Compound & Space group & Case & Functional & Remark & Result & expt. \\
\hline
AmSn$_3$I$_8$ & P3m1 & - & r2SCAN+rVV10 & - & formation energy per atom -0.80 eV per atom & - \\
cubic cadmium telluride & - & Te self-interstitial ($\mathrm{Te_{i}}$) & HSE & - & 300 K emission peak width (FWHM) for capture of a CBM electron by the +1 charge state 0.25 eV & - \\
RbVO(PO$_4$) (rubidium vanadyl phosphate) & P2$_1$2$_1$2$_1$ & - & r2SCAN+U and HSE06 & - & ε$_{inf}$ 2.57; ionic contribution to the dielectric constant 2.82; refractive index n 1.60; optical anisotropy Δn 0.094; sub-bandgap reflectance 0.054; electronic polarizability α$_e$ 10.3 Å³ per formula unit & - \\
Mn$_2$WGe & I4/mmm & - & r²SCAN & - & worst-axis resistivity scaling figure of merit ρ$_0$ × λ 18.7 ×10⁻¹⁶ Ω m² & - \\
Ca$_2$LuSbO$_6$ & R$\bar{3}$ & - & r²SCAN & - & average electron effective mass 0.43 m₀ & - \\
Zn2TiO4 & C2 & - & r²SCAN & - & shortest Ti–O distance 1.89 angstrom; shortest Zn–O distance 1.95 angstrom & - \\
Pt$_3$Al & P4/mbm & - & r²SCAN & - & principal component of the electric field gradient at the aluminum site -1.09 ×10²¹ V/m²; Al-site field-gradient asymmetry parameter 0.92; unsigned quadrupole coupling constant (QCC) of Al 3.85 MHz; highest nuclear quadrupole resonance frequency of aluminum 1.03 MHz & - \\
MgGaBi & Pnma & - & r2SCAN+rVV10 & - & occupied Bi 6p band center relative to the Fermi level -2.93 eV & - \\
MnAu$_5$Sb & P4/mmm & - & r²SCAN & - & shortest Au–Au distance 2.88 angstrom; shortest Mn–Au distance 2.88 angstrom; shortest Au–Sb distance 2.90 angstrom & - \\
ZnFe$_2$O$_4$ (zinc ferrite) & R3m & - & r2SCAN + spin-orbit coupling & - & MAE per unit volume -0.28 MJ/m³; magnetocrystalline anisotropy energy -0.065 meV per magnetic atom; spin magnetisation 0.78 T & ZnFe2O4 (spinel): saturation magnetisation 0.289 T (film, nanostructure, 300 K, as-sputtered, nanocrystalline, partly amorphous, cation-disordered, field in plane) \\
K$_3$Co(CN)$_6$ & P2$_1$/c & - & r²SCAN & - & average electron effective mass 32.00 m₀ & - \\
MgRhF$_6$ & C2/m & - & r2SCAN+rVV10 & - & paramagnetic Curie temperature θ$_p$ -14 K & - \\
FeGa$_2$VO$_6$ & C2/c & - & r2SCAN+U & - & V/N 11.0 Å³ per atom & - \\
VWO$_4$ & Pbcn & - & r2SCAN+U & - & site magnetic moment (max.) 1.55 μ_B; μ$_{0M}$ 0.55 T; absolute value of the spin polarization at E$_F$ 100 %; energy of the lowest non-ferromagnetic order relative to the ferromagnetic state 8 meV per magnetic atom & - \\
As$_2$S$_5$ (arsenic pentasulfide) & Fdd2 & - & HSE & - & computed minimum direct band gap 3.10 eV & - \\
Al$_2$BAs$_3$ & I$\bar{4}$m2 & +0.75% biaxial strain in the (001) plane & r²SCAN & - & lowest zone-center optical phonon frequency (negative if imaginary) 95.17 cm^-1; average κ$_L$ at room temperature 43.35 W/(m K); κ$_{ph}$(300 K) perpendicular to the c axis 48.66 W/(m K); isotopically pure lattice thermal conductivity κ$_{pure}$ at room temperature, averaged over x, y and z 43.60 W/(m K) & - \\
Ca$_8$N$_5$ & F$\bar{4}$3m & - & r²SCAN & - & B$_0$ 58 GPa & - \\
ZrAuHg$_4$ & P6/mmm & - & r2SCAN+SOC & - & computed bandgap energy 0.00 eV & - \\
FeTaTe$_2$ & Cm & - & r2SCAN+rVV10 & - & elastic modulus c$_{46}$ 2.4 GPa & - \\
Ba$_2$AgO$_3$ & Immm & - & r2SCAN+rVV10 & - & V/N 17.9 Å³ per atom & - \\
garnet YAG & - & interstitial Ni ($\mathrm{Ni_{i}}$) diffusion, q = +2, unpaired electrons: 2 & RPA+ on r2SCAN's orbitals & this method missed its lab check & three-dimensional diffusion barrier 0.84 eV & - \\
K$_2$PtBr$_4$ (potassium tetrabromoplatinate(II)) & P4/mmm & - & r2SCAN + spin-orbit coupling & The undoped crystal's own electrons and holes change the coefficient by 10 μV/K or more up to 10¹⁸ per cm³ at 900 K, and the second set's often at heavier doping and lower temperature too. Those values hang on the gap, and on giving electrons and holes the same relaxation time. r2SCAN usually makes a gap too narrow. HSE06 gives these bands a gap of 2.53 eV & σ$_{aa}$/τ at zero doping and T = 900 K 0.0022 ×10¹⁸ per Ω m s; intrinsic c-axis conductivity per unit relaxation time (σ$_c$/τ) at T = 900 K 0.00053 ×10¹⁸ per Ω m s & - \\
stannite Cu$_2$CdSiTe$_4$ & I$\bar{4}$2m & - & the study of doping limits (r2SCAN, against HSE06's band edges) & - & upper limit of the Fermi level under n-type doping, measured down from the CBM 0.67 eV; p-type doping limit relative to the valence band maximum -0.05 eV & - \\
Hf$_3$PbO$_8$ & Immm & -3% biaxial strain in the (001) plane & HSE12 & - & computed bandgap energy 4.02 eV & - \\
HfZrFe$_4$ & F$\bar{4}$3m & neutral vacant Zr site (VZr), 24-atom cell & PBEsol+DMFT & - & maximum long-time d-shell magnetic moment in the paramagnetic phase 1.203 μ_B; largest instantaneous d-shell magnetic moment 2.131 μ_B & - \\
Ba$_2$Pd$_4$In$_3$Sn & P$\bar{4}$m2 & - & r²SCAN & - & barium 5d density of states at the Fermi energy per eV per barium atom 0.52; palladium 4d density of states at the Fermi energy per eV per palladium atom 0.20; indium 5s density of states at the Fermi energy per eV per indium atom 0.085; indium 5p density of states at the Fermi energy per eV per indium atom 0.61; tin 5s density of states at the Fermi energy per eV per tin atom 0.039; tin 5p density of states at the Fermi energy per eV per tin atom 0.68 & - \\
Cd₅STeSe₃ & No. 8 & - & r²SCAN & - & V/N 23.6 Å³ per atom & - \\
vuorelainenite (MnV$_2$O$_4$) & - & (111) facet & r²SCAN & - & γ$_{surf}$ 1.53 J m⁻² & - \\
Ti2TaW5 & C2/m & +3% biaxial strain in the (001) plane & GGA-PBEsol & - & lowest zone-center optical phonon frequency (negative if imaginary) 117.1 cm^-1 & - \\
MgAl$_2$(PO$_4$)$_2$(OH)$_2$·8H$_2$O & P$\bar{1}$ & - & r²SCAN & - & energy above hull (E$_{hull}$) 0.0 meV atom⁻¹; atomization energy per atom 4.35 eV per atom; ρ 2.25 g/cm^3 & density 2.23 g/cm³ (gordonite) \\
monoclinic CaSi$_2$O$_5$ & - & - & mBJ & - & computed bandgap energy 6.94 eV & - \\
monoclinic Cl$_7$Rb$_3$U & Cm, #8 & - & HSE & - & computed bandgap energy 3.25 eV & - \\